CH3GeNO [Pnma], under 6 GPa
functional: r²SCAN+D3(BJ)
calculated Eg (direct): 5.498 eV

Li8N2Se [I41md], S on N's site
functional: HSE06
(0/1+) level relative to the valence band maximum: 2.99 eV
(0/1+) level's depth below the conduction band minimum: 0.01 eV

Cu2PbS2Se [Imm2]
functional: PET-MAD-S 1.6 (machine-learned potential)
volume per atom: 22.1 Å3/atom

CsBiCr2O8 [P-3]
functional: r2SCAN
electric field gradient Vzz at Cs: 1.86 ×10²¹ V/m²
electric field gradient asymmetry η at the cesium nucleus: 0.00
absolute value of the nuclear quadrupole coupling constant of cesium: 0.155 MHz
highest zero-field quadrupole resonance frequency of the Cs nuclei: 0.033 MHz
electric field gradient Vzz at Bi: -4.32 ×10²¹ V/m²
electric field gradient asymmetry η at the bismuth nucleus: 0.00

NbRu5Al4 [P4/mmm]
functional: PET-OMat-S (machine-learned potential)
elastic tensor component C44: 100.8 GPa
Hill-averaged Poisson ratio: 0.286
vL (polycrystal): 6.339 km/s
transverse acoustic velocity vT in polycrystalline form: 3.470 km/s
Debye temperature ΘD from the average sound velocity: 476.4 K

KCoO2 [I-42d]
functional: r²SCAN+U+rVV10
net magnetic moment μ: 0.00 Bohr magnetons per atom

La2Ag3CuAl4 [P-4m2], La(Al)^0 defect (site 1 of 3), relative to the pure elements, supercell of 40 atoms
functional: r2SCAN
formation energy E_f: 1.10 eV

Pd5Cu6Au [Immm]
functional: r2SCAN
unscreened Drude plasma frequency ħω_p: 5.86 eV
plasmonic quality factor −ε1/ε2 at 633 nm: 0.51
solar absorptance at zero transmittance: 35 %
daylight transmission at 10 nm thickness: 27 %
width of the hyperbolic region: 0.00 eV
mean ε2 over 800–2500 nm (interband only, no Drude term): 27

FeZn13 [C2/m]
functional: r2SCAN
plasma frequency: 4.91 eV
rms band velocity at the Fermi level: 7.54 ×10⁵ m/s
resistivity–mean free path product (ρλ): 17.4 ×10⁻¹⁶ Ω m²
lowest free-carrier plasma energy: 4.56 eV
max. plasma freq.: 5.08 eV
resistivity–mean free path product along the best axis: 16.2 ×10⁻¹⁶ Ω m²

MoBe12 [I4/mmm]
functional: r2SCAN
stiffness matrix element C11: 406 GPa
stiffness matrix element C12: -6.7 GPa
stiffness matrix element C13: 37.6 GPa
stiffness matrix element C33: 348 GPa
stiffness matrix element C44: 164 GPa
stiffness matrix element C66: 137 GPa

Ni0.75Zn0.25Pt [P4/mmm], random alloy
functional: r2SCAN
E_mix: 9.7 meV atom⁻¹
alloy interaction parameter: 0.103 eV per shared site
net spin magnetization: 0.48 Bohr magnetons per atom
ρ: 15.8 g/cm³
departure of the cell volume from Vegard's law (positive if larger): 0.4 %

ThS2Br2 [P-1]
functional: r²SCAN with spin–orbit coupling
valence-band spin-splitting energy: 0.00 meV
spin-splitting coefficient αVB: 0.00 eV Å
magnitude of the conduction-band spin splitting: 0.00 meV
coefficient α of the linear-in-k spin splitting in the conduction band: 0.00 eV Å

SrCaCu2O4 [I4/mmm]
functional: r2SCAN
electron effective mass in the ab plane: 0.54 mₑ
c-axis electron effective mass: 4.9 mₑ

HfNi14Ga [P4/mmm]
functional: r2SCAN
N(EF): 1.08 per eV per atom

KIrCl6 [F-43m]
functional: r²SCAN+rVV10
E_form: -1.02 eV/atom

Rb4Np3PuO12 [Fmmm]
functional: HSE06
calculated band-gap energy: 2.36 eV